Simulation summary

NiPdSi2 [Pmc21], (110) surface, sites: 1 by the study of adsorption in the RPA (on RPBE's orbitals and r2SCAN's structures) → H₂O adsorption energy (RPA) -0.44 eV, NH₃ adsorption energy (RPA) -0.97 eV, H₂O adsorption energy minus NH₃ adsorption energy in the random phase approximation 0.53 eV